Simulation summary

Ba3CeInS6 (R-3c) by r2SCAN+rVV10 => energy above hull (E_hull) 0.0 meV atom⁻¹, cohesion energy 5.05 eV atom⁻¹, ρ 4.78 g/cc